DFT results

r2SCAN meta-GGA run on BaTb2PdO5 [P4/mbm], at 600 K finished: lattice thermal conductivity κL of an individual 100 nm crystallite along the a axis = 1.6 W/m·K, single-grain lattice thermal conductivity κl (b axis, 100 nm grain) = 1.6 W/m·K, lattice contribution to the thermal conductivity along c within one grain of size 100 nm = 2.0 W/m·K
r2SCAN meta-GGA run on Cu3In3O8 [P21/c, No. 14], 300 K finished: lattice thermal conductivity κL of an individual 100 nm crystallite along the a axis = 5.4 W/m·K, single-grain lattice thermal conductivity κl (b axis, 100 nm grain) = 4.2 W/m·K, lattice contribution to the thermal conductivity along c within one grain of size 100 nm = 4.4 W/m·K
r2SCAN meta-GGA run on Ru3Sn2Ta2 [R3m, No. 160], 300 K finished: lattice thermal conductivity κL of an individual 100 nm crystallite along the a axis = 6.3 W/m·K, single-grain lattice thermal conductivity κl (b axis, 100 nm grain) = 6.3 W/m·K, lattice contribution to the thermal conductivity along c within one grain of size 100 nm = 6.1 W/m·K
r2SCAN meta-GGA run on CaSnN2 [R-3m], at 300 K finished: lattice thermal conductivity κL of an individual 100 nm crystallite along the a axis = 12 W/m·K, single-grain lattice thermal conductivity κl (b axis, 100 nm grain) = 12 W/m·K, lattice contribution to the thermal conductivity along c within one grain of size 100 nm = 6.8 W/m·K
r2SCAN meta-GGA run on InMgS4Y [Imma, No. 74], 600 K finished: lattice thermal conductivity κL of an individual 100 nm crystallite along the a axis = 2.0 W/m·K, single-grain lattice thermal conductivity κl (b axis, 100 nm grain) = 2.1 W/m·K, lattice contribution to the thermal conductivity along c within one grain of size 100 nm = 1.7 W/m·K
r2SCAN meta-GGA run on MoN3Y [Pmc21, No. 26], 600 K finished: lattice thermal conductivity κL of an individual 100 nm crystallite along the a axis = 3.4 W/m·K, single-grain lattice thermal conductivity κl (b axis, 100 nm grain) = 2.7 W/m·K, lattice contribution to the thermal conductivity along c within one grain of size 100 nm = 2.5 W/m·K
r²SCAN+U run on Mg2MnO4 [Cmmm, No. 65], 600 K finished: lattice thermal conductivity κL of an individual 100 nm crystallite along the a axis = 5.4 W/m·K, single-grain lattice thermal conductivity κl (b axis, 100 nm grain) = 4.9 W/m·K, lattice contribution to the thermal conductivity along c within one grain of size 100 nm = 15 W/m·K
r2SCAN meta-GGA run on O6Sn2Zr [P-31m, No. 162], 300 K finished: lattice thermal conductivity κL of an individual 100 nm crystallite along the a axis = 9.7 W/m·K, single-grain lattice thermal conductivity κl (b axis, 100 nm grain) = 9.7 W/m·K, lattice contribution to the thermal conductivity along c within one grain of size 100 nm = 9.0 W/m·K
r2SCAN meta-GGA run on AgO5PPd [P-1, No. 2], 300 K finished: lattice thermal conductivity κL of an individual 100 nm crystallite along the a axis = 2.1 W/m·K, single-grain lattice thermal conductivity κl (b axis, 100 nm grain) = 1.4 W/m·K, lattice contribution to the thermal conductivity along c within one grain of size 100 nm = 1.9 W/m·K
r2SCAN meta-GGA run on defect stannite zinc gallium selenide, 600 K finished: lattice thermal conductivity κL of an individual 100 nm crystallite along the a axis = 3.1 W/m·K, single-grain lattice thermal conductivity κl (b axis, 100 nm grain) = 3.1 W/m·K, lattice contribution to the thermal conductivity along c within one grain of size 100 nm = 2.3 W/m·K
r2SCAN meta-GGA run on LiNa3O7P2 [C2221, No. 20], 300 K finished: lattice thermal conductivity κL of an individual 100 nm crystallite along the a axis = 1.1 W/m·K, single-grain lattice thermal conductivity κl (b axis, 100 nm grain) = 0.82 W/m·K, lattice contribution to the thermal conductivity along c within one grain of size 100 nm = 0.99 W/m·K
r2SCAN meta-GGA run on Cu2InAlSe4 [I-42m], at 300 K finished: lattice thermal conductivity κL of an individual 100 nm crystallite along the a axis = 2.4 W/m·K, single-grain lattice thermal conductivity κl (b axis, 100 nm grain) = 2.4 W/m·K, lattice contribution to the thermal conductivity along c within one grain of size 100 nm = 1.8 W/m·K
r²SCAN+U run on MnO4Sn [Cmmm, No. 65], 600 K finished: lattice thermal conductivity κL of an individual 100 nm crystallite along the a axis = 11 W/m·K, single-grain lattice thermal conductivity κl (b axis, 100 nm grain) = 7.8 W/m·K, lattice contribution to the thermal conductivity along c within one grain of size 100 nm = 17 W/m·K
r²SCAN+U run on Li2NiO2 [Immm], at 300 K finished: lattice thermal conductivity κL of an individual 100 nm crystallite along the a axis = 40 W/m·K, single-grain lattice thermal conductivity κl (b axis, 100 nm grain) = 9.4 W/m·K, lattice contribution to the thermal conductivity along c within one grain of size 100 nm = 12 W/m·K
r²SCAN+rVV10 run on Ba2IP7 [P21/m, No. 11], 600 K finished: lattice thermal conductivity κL of an individual 100 nm crystallite along the a axis = 0.65 W/m·K, single-grain lattice thermal conductivity κl (b axis, 100 nm grain) = 0.64 W/m·K, lattice contribution to the thermal conductivity along c within one grain of size 100 nm = 0.63 W/m·K
r²SCAN+rVV10 run on CrGa2S4 [P-1, No. 2], 600 K finished: lattice thermal conductivity κL of an individual 100 nm crystallite along the a axis = 5.1 W/m·K, single-grain lattice thermal conductivity κl (b axis, 100 nm grain) = 4.0 W/m·K, lattice contribution to the thermal conductivity along c within one grain of size 100 nm = 0.57 W/m·K
r²SCAN+U run on BaCo2(PO4)2 [R-3], at 300 K finished: lattice thermal conductivity κL of an individual 100 nm crystallite along the a axis = 3.8 W/m·K, single-grain lattice thermal conductivity κl (b axis, 100 nm grain) = 3.8 W/m·K, lattice contribution to the thermal conductivity along c within one grain of size 100 nm = 1.4 W/m·K
r2SCAN meta-GGA run on N3ScY2 [P-3m1, No. 164], 600 K finished: lattice thermal conductivity κL of an individual 100 nm crystallite along the a axis = 5.0 W/m·K, single-grain lattice thermal conductivity κl (b axis, 100 nm grain) = 5.0 W/m·K, lattice contribution to the thermal conductivity along c within one grain of size 100 nm = 4.4 W/m·K
r2SCAN meta-GGA run on BeHgSe2 [I-42d, No. 122], 300 K finished: lattice thermal conductivity κL of an individual 100 nm crystallite along the a axis = 0.98 W/m·K, single-grain lattice thermal conductivity κl (b axis, 100 nm grain) = 0.98 W/m·K, lattice contribution to the thermal conductivity along c within one grain of size 100 nm = 0.79 W/m·K
r²SCAN+rVV10 run on SrCaMgAsP [Cmc21], at 600 K finished: lattice thermal conductivity κL of an individual 100 nm crystallite along the a axis = 1.9 W/m·K, single-grain lattice thermal conductivity κl (b axis, 100 nm grain) = 1.1 W/m·K, lattice contribution to the thermal conductivity along c within one grain of size 100 nm = 1.2 W/m·K
r2SCAN meta-GGA run on Ba4CaF10 [I4/m], at 300 K finished: lattice thermal conductivity κL of an individual 100 nm crystallite along the a axis = 1.6 W/m·K, single-grain lattice thermal conductivity κl (b axis, 100 nm grain) = 1.6 W/m·K, lattice contribution to the thermal conductivity along c within one grain of size 100 nm = 1.7 W/m·K
r²SCAN+rVV10 run on As3GaIn2 [I-4m2, No. 119], 300 K finished: lattice thermal conductivity κL of an individual 100 nm crystallite along the a axis = 7.2 W/m·K, single-grain lattice thermal conductivity κl (b axis, 100 nm grain) = 7.2 W/m·K, lattice contribution to the thermal conductivity along c within one grain of size 100 nm = 4.3 W/m·K
r2SCAN meta-GGA run on FNaO4PY [C2/m, No. 12], 300 K finished: lattice thermal conductivity κL of an individual 100 nm crystallite along the a axis = 1.9 W/m·K, single-grain lattice thermal conductivity κl (b axis, 100 nm grain) = 1.5 W/m·K, lattice contribution to the thermal conductivity along c within one grain of size 100 nm = 1.8 W/m·K
r2SCAN meta-GGA run on beta-GaO(OH) [Pmn21], at 600 K finished: lattice thermal conductivity κL of an individual 100 nm crystallite along the a axis = 6.4 W/m·K, single-grain lattice thermal conductivity κl (b axis, 100 nm grain) = 3.7 W/m·K, lattice contribution to the thermal conductivity along c within one grain of size 100 nm = 4.0 W/m·K